First-principles data

Q: What does PBEsol give for TaTi4N5 [P-6m2] (remark: doubtful; other calculations of this phase find no net moment)?
A: The magnetic moment is 1.64 μB/formula unit.

Task: estimate the r2SCAN result for TiCoPt2 [I4/mmm].
Answer: magnetic moment 1.8 μB/formula unit

Task: estimate the r2SCAN+U result for Ba3FeSb2O9 [C2/m].
Answer: magnetic moment 0.00 μB/formula unit

Q: What does r2SCAN+U give for triclinic Gd2V2O7 [P-1] (remark: the magnetic order is undecided)?
A: The magnetic moment is 9.00 μB/formula unit.

Task: estimate the r2SCAN result for monoclinic sodium tetratitanate [C2/m].
Answer: magnetic moment 0.00 μB/formula unit

Q: What does r2SCAN give for cubic copper germanide [Fm-3m]?
A: The magnetic moment is 0.00 μB/formula unit.

Q: What does r2SCAN+U give for monoclinic Tl2AgPuCl6 [P2_1/c]?
A: The magnetic moment is 5.0 μB/formula unit.

Task: estimate the r2SCAN+U result for triclinic Co8O2(AsO6)(AsO4)2 [P-1].
Answer: magnetic moment 0.00 μB/formula unit

Q: What does r2SCAN give for La4Ni3Ir [Pm]?
A: The magnetic moment is 0.00 μB/formula unit.

Task: estimate the r2SCAN result for tetragonal ZrGeSb [P4/nmm].
Answer: magnetic moment 0.00 μB/formula unit

Q: What does r2SCAN+U give for VMo2O6 [P42/mnm]?
A: The magnetic moment is 5.00 μB/formula unit.

Q: What does r2SCAN give for wilkmanite (trinickel tetraselenide)?
A: The magnetic moment is 0.39 μB/formula unit.